Simulation summary

BaZrN2 in P4/nmm by HSE06 → bulk modulus calculated with the HSE06 hybrid functional 109 GPa, HSE06 shear modulus G 44 GPa, E (HSE06) 117 GPa